zinc-blende GeSi (F-43m), electrons by r2SCAN + spin-orbit coupling (remark: The undoped crystal's own electrons and holes change the coefficient by 10 μV/K or more up to 10¹⁹ per cm³ at 900 K, and the second set's often at heavier doping and lower temperature too. Those values hang on the gap, and on giving electrons and holes the same relaxation time. r2SCAN usually makes a gap too narrow. HSE06 gives these bands a gap of 1.04 eV) => Seebeck coefficient at 900 K and a carrier concentration of 1e+18 cm⁻³ -230 μV/K, Seebeck coefficient at 900 K and a carrier concentration of 1e+19 cm⁻³ -445 μV/K, Seebeck coefficient at 900 K and a carrier concentration of 1e+20 cm⁻³ -269 μV/K, Seebeck coefficient at 900 K and a carrier concentration of 1e+21 cm⁻³ -116 μV/K
SnCdSb₂ (I4̄2d, #122), electron carriers by r2SCAN + spin-orbit coupling (remark: The undoped crystal's own electrons and holes change the coefficient by 10 μV/K or more up to 10¹⁸ per cm³ at 300 K, up to 10¹⁹ at 600 K and up to 10¹⁹ at 900 K, and the second set's often at heavier doping and lower temperature too. Those values hang on the gap, and on giving electrons and holes the same relaxation time. r2SCAN usually makes a gap too narrow) => Seebeck coefficient at 900 K and a carrier concentration of 1e+18 cm⁻³ -122 μV/K, Seebeck coefficient at 900 K and a carrier concentration of 1e+19 cm⁻³ -180 μV/K, Seebeck coefficient at 900 K and a carrier concentration of 1e+20 cm⁻³ -187 μV/K
BaSiO₃ (C2/c, #15), holes by r2SCAN + spin-orbit coupling (remark: The holes are so heavy that they may hop rather than move in bands, which the calculation assumes) => Seebeck coefficient at 900 K and a carrier concentration of 1e+18 cm⁻³ 837 μV/K, Seebeck coefficient at 900 K and a carrier concentration of 1e+19 cm⁻³ 639 μV/K, Seebeck coefficient at 900 K and a carrier concentration of 1e+20 cm⁻³ 440 μV/K, Seebeck coefficient at 900 K and a carrier concentration of 1e+21 cm⁻³ 245 μV/K
MgAg₂GeSe₄ (I4̄, #82), electron carriers by r2SCAN + spin-orbit coupling => Seebeck coefficient at 900 K and a carrier concentration of 1e+18 cm⁻³ -406 μV/K, Seebeck coefficient at 900 K and a carrier concentration of 1e+19 cm⁻³ -224 μV/K, Seebeck coefficient at 900 K and a carrier concentration of 1e+20 cm⁻³ -113 μV/K
Li2CdSiS4 (Pmn21), holes by HSE06 + spin-orbit coupling => Seebeck coefficient at 900 K and a carrier concentration of 1e+18 cm⁻³ 752 μV/K, Seebeck coefficient at 900 K and a carrier concentration of 1e+19 cm⁻³ 554 μV/K, Seebeck coefficient at 900 K and a carrier concentration of 1e+20 cm⁻³ 357 μV/K, Seebeck coefficient at 900 K and a carrier concentration of 1e+21 cm⁻³ 168 μV/K
Pt₄Ti₂ZrSb₄ (I4̄2m, #121), holes by r2SCAN + spin-orbit coupling (remark: The undoped crystal's own electrons and holes change the coefficient by 10 μV/K or more up to 10¹⁹ per cm³ at 900 K, and the second set's often at heavier doping and lower temperature too. Those values hang on the gap, and on giving electrons and holes the same relaxation time. HSE06 gives these bands a gap of 1.40 eV) => Seebeck coefficient at 900 K and a carrier concentration of 1e+18 cm⁻³ 257 μV/K, Seebeck coefficient at 900 K and a carrier concentration of 1e+19 cm⁻³ 549 μV/K, Seebeck coefficient at 900 K and a carrier concentration of 1e+20 cm⁻³ 374 μV/K, Seebeck coefficient at 900 K and a carrier concentration of 1e+21 cm⁻³ 188 μV/K
In₄BiAgS₈ (R3m, #160), electron carriers by HSE06 + spin-orbit coupling => Seebeck coefficient at 900 K and a carrier concentration of 1e+18 cm⁻³ -295 μV/K, Seebeck coefficient at 900 K and a carrier concentration of 1e+19 cm⁻³ -230 μV/K, Seebeck coefficient at 900 K and a carrier concentration of 1e+20 cm⁻³ -83 μV/K
VSr₂N₃ (C2/c, #15), electron carriers by r2SCAN + spin-orbit coupling => Seebeck coefficient at 900 K and a carrier concentration of 1e+18 cm⁻³ -676 μV/K, Seebeck coefficient at 900 K and a carrier concentration of 1e+19 cm⁻³ -478 μV/K, Seebeck coefficient at 900 K and a carrier concentration of 1e+20 cm⁻³ -283 μV/K, Seebeck coefficient at 900 K and a carrier concentration of 1e+21 cm⁻³ -110 μV/K
MgGa2O4 (P4122), holes by r2SCAN + spin-orbit coupling => Seebeck coefficient at 900 K and a carrier concentration of 1e+18 cm⁻³ 867 μV/K, Seebeck coefficient at 900 K and a carrier concentration of 1e+19 cm⁻³ 668 μV/K, Seebeck coefficient at 900 K and a carrier concentration of 1e+20 cm⁻³ 470 μV/K, Seebeck coefficient at 900 K and a carrier concentration of 1e+21 cm⁻³ 276 μV/K
VInCa₂O₆ (P2₁/c, #14), electron carriers by HSE06 + spin-orbit coupling => Seebeck coefficient at 900 K and a carrier concentration of 1e+18 cm⁻³ -840 μV/K, Seebeck coefficient at 900 K and a carrier concentration of 1e+19 cm⁻³ -642 μV/K, Seebeck coefficient at 900 K and a carrier concentration of 1e+20 cm⁻³ -444 μV/K, Seebeck coefficient at 900 K and a carrier concentration of 1e+21 cm⁻³ -254 μV/K
BaLaGaS4 (P21/m), electrons by r2SCAN + spin-orbit coupling => Seebeck coefficient at 900 K and a carrier concentration of 1e+18 cm⁻³ -589 μV/K, Seebeck coefficient at 900 K and a carrier concentration of 1e+19 cm⁻³ -391 μV/K, Seebeck coefficient at 900 K and a carrier concentration of 1e+20 cm⁻³ -201 μV/K, Seebeck coefficient at 900 K and a carrier concentration of 1e+21 cm⁻³ -54 μV/K
Sr3CaTe4 (Cmmm), holes by HSE06 + spin-orbit coupling => Seebeck coefficient at 900 K and a carrier concentration of 1e+18 cm⁻³ 603 μV/K, Seebeck coefficient at 900 K and a carrier concentration of 1e+19 cm⁻³ 405 μV/K, Seebeck coefficient at 900 K and a carrier concentration of 1e+20 cm⁻³ 216 μV/K, Seebeck coefficient at 900 K and a carrier concentration of 1e+21 cm⁻³ 74 μV/K